According to r²SCAN, LaHg2Al (Fm-3m) has a shear modulus (Hill average) of 2.84 GPa, a Young's modulus (Hill average) of 8.41 GPa, an elastic constant C11 of 76.74 GPa, an elastic constant C12 of 58.50 GPa, an elastic constant C44 of 0.95 GPa and a Poisson's ratio (Hill average) of 0.478.
At the HSE level, NiScAlO4 (Imma) shows a calculated least direct gap of 4.90 eV.
According to TM, Pd4Ga (Cmmm) (in the Pd4Si lattice) has a density of states within about 0.2 eV of the Fermi level of 0.526 states/eV per atom.
According to r²SCAN+U, MnCrSbF6 (C2/c) has a distance to the next valence band of its spin of 0.00 eV.
According to r²SCAN+rVV10 with HSE06 band edges, InGaO3(10-12) [P6_3/mmc] with a Pt2Ge(10-11) [P-62m] overlayer (remark: this method failed a lab check: a barrier's change between two metals on one substrate) has an electron barrier of 0.17 eV and a hole barrier of 3.13 eV.
According to r²SCAN, amorphous In38Ga36Zn26 oxide (remark: a learned potential made the glass) has a static dielectric constant of 15.278.
At the HSE level, ZnFeSi4O10 (P4/ncc) shows a calculated least direct gap of 4.25 eV.
At the r²SCAN level, Al3RhS6 (R-3) shows a static permittivity of 15.6.
At the r²SCAN level, Ba3Au2Ge2 (Immm) shows a nearest neighbours (Ge–Ge) of 2.38 Å, a nearest neighbours (Au–Ge) of 2.91 Å, a nearest neighbours (Ba–Au) of 3.38 Å and a nearest neighbours (Ba–Ge) of 3.41 Å.
At the r²SCAN level, Zn3TeSe2 (P3m1) shows a shear modulus of 28 GPa and a Young's modulus of 73 GPa.
According to r²SCAN, Mg4SnN4 (P-1) has an electron mass (at 23° from [011]) of 0.21 m_e and an electron mass (across that direction) of 0.19 m_e.
According to r²SCAN, RhZnAl4 (I4_1/amd) has a nearest neighbours (Rh–Al) of 2.51 Å and a nearest neighbours (Zn–Al) of 2.59 Å.
According to BEEF-vdW, the point defect H_i× in NbWMo2 (P4/mmm) (calculated in a cell of 32 atoms) has a density of states within about 0.4 eV of the Fermi level of 0.492 states/eV per atom.
According to r²SCAN, cobalt monoboride (Pnma) (300 K) has a median speed (heat carriers along the worst direction) of 2.5 km/s and a median lifetime (heat carriers along the worst direction) of 10 ps.
According to r²SCAN, BaHf(BO3)2 (R-3c) has an energy above hull of 0.0 meV/atom, a cohesive energy of 6.99 eV/atom, a density of 5.53 g/cm³ and a formation energy with spin-orbit coupling of -3.206 eV/atom.
According to HSE06 + spin-orbit coupling, hole carriers in In7AlAs8 (F-43m) has a highest power factor over relaxation time (with a coefficient of at least 100 microvolt per K, 300 K) of 6.0 ×10¹⁰ W/(m K² s) and a highest power factor over relaxation time (with a coefficient of at least 100 microvolt per K, 600 K) of 24 ×10¹⁰ W/(m K² s).
At the r²SCAN+U shifted to the HSE06 gap level, RaCr(AsO4)2 (C2/m) shows a calculated onset above band gap of 0.05 eV, an onset of direct absorption at 10 per μm of 2.99 eV, a direct absorption at 589 nm of 0.00 per μm and an efficiency of an ideal solar cell 0.5 μm thick by direct absorption of 11.7 %.
At the r²SCAN level, Mg2GaGe (Amm2) shows an electrons per atom (filled shells, Ga 4s) of 1.4, a band centre from the Fermi level (filled shells, Ga 4s) of -6.70 eV, an electrons per atom (filled shells, Ga 4p) of 3.0, a band centre from the Fermi level (filled shells, Ga 4p) of -3.27 eV, an electrons per atom (filled shells, Ge 4s) of 1.5 and a band centre from the Fermi level (filled shells, Ge 4s) of -8.87 eV.
According to r²SCAN+rVV10, AlCrGeSe5 (P2_1/c) has a largest atomic moment of 2.96 μB, a magnetisation of 0.00 T and a lead of parallel spins over the best other order of -1 meV per magnetic atom.
At the r²SCAN level, Ba2BiPdO6 (C2/m) shows a largest spin moment within a sphere of 0.41 μB.
According to r²SCAN+rVV10, LaGaTe2 (Cmcm) (temperature: 300) has a share of the heat-carrying phonons' scattering that is by four-phonon collisions at 300 K by the Boltzmann equation in r2SCAN of 9.6 % and a free path beyond which half of the heat is carried at 300 K by the Boltzmann equation in r2SCAN of 25.4 nm.
At the r²SCAN level, Ta3WIr4 (Pmmm) shows an electrons per atom (filled shells, Ta 5d) of 3.9, a band centre from the Fermi level (filled shells, Ta 5d) of -3.06 eV, an electrons per atom (filled shells, W 5d) of 4.9, a band centre from the Fermi level (filled shells, W 5d) of -2.90 eV, an electrons per atom (filled shells, Ir 5d) of 7.9 and a band centre from the Fermi level (filled shells, Ir 5d) of -3.46 eV.
According to r²SCAN + spin-orbit coupling, Pt3In2 (P6_3/mmc) (remark: The undoped crystal's own electrons and holes change the coefficient by 10 μV/K or more up to 10²¹ per cm³ at 300 K, up to 10²¹ at 600 K and up to 10²¹ at 900 K, and the second set's often at heavier doping and lower temperature too. Those values, of which some even have their sign reversed, hang on the overlap, and on giving electrons and holes the same relaxation time) has a undoped Seebeck coefficient (a, 300 K) of -3 μV/K, a undoped Seebeck coefficient (a, 600 K) of -7 μV/K, a undoped Seebeck coefficient (a, 900 K) of -13 μV/K, a undoped Seebeck coefficient (c, 300 K) of 12 μV/K, a undoped Seebeck coefficient (c, 600 K) of 11 μV/K and a undoped Seebeck coefficient (c, 900 K) of -1 μV/K.
At the HSE level, electrons as charge carriers in NaCl-type neodymium mononitride shows a Seebeck coefficient at 600 K (doping 1e+18 per cm³) of -470 μV/K, a Seebeck coefficient at 600 K (doping 1e+19 per cm³) of -304 μV/K and a Seebeck coefficient at 600 K (doping 1e+20 per cm³) of -132 μV/K.
According to AM05, LiHgBiF6 (P3) (remark: doubtful: it includes the strain energy of another functional's geometry) has an energy of formation of -2.14 eV per atom.
According to r²SCAN, Cd4CoCu3 (P4/mmm) (remark: doubtful) has an energy of formation of 0.13 eV per atom.
At the r²SCAN level, Sc2Ir3Ga5 (Cmc2_1) shows a states at the Fermi level per eV per atom of its element (Sc 3d) of 0.61, a states at the Fermi level per eV per atom of its element (Ir 5d) of 0.38, a states at the Fermi level per eV per atom of its element (Ga 4s) of 0.035 and a states at the Fermi level per eV per atom of its element (Ga 4p) of 0.30.
According to r²SCAN, Ni3Pd3InSn (Pm) (ε_biax = +2% in the (010) plane) has a longest distance from In to its first shell of neighbours of 2.928 Å and a strain normal to the (010) plane of -1.720 %.
According to HSE, SnTe3 (P2_1/m) has a calculated band gap of 0.00 eV.
At the r²SCAN+U+rVV10 and HSE06 level, RbVBr3 (P6_3/mmc) shows an electronic permittivity of 3.23, an ionic permittivity of 4.22, a refractive index of 1.80, a birefringence of 0.094, a reflectance below the gap of 0.081 and an electronic polarisability of 15.1 Å³ per formula unit.
At the r²SCAN level, ErNiGe2 (Cmcm) shows an energy of formation of -0.72 eV per atom.
According to r²SCAN, YIrSi2 (Cmcm) has a unscreened plasma energy of free electrons of 5.16 eV, a least unscreened plasma energy over polarisations of 2.90 eV, a lowest plasmon of 18.32 eV, a plasmonic quality −ε1/ε2 at 633 nm of 0.20, a sunlight absorbed by an opaque piece of 41 % and a daylight through a 10 nm film of 33 %.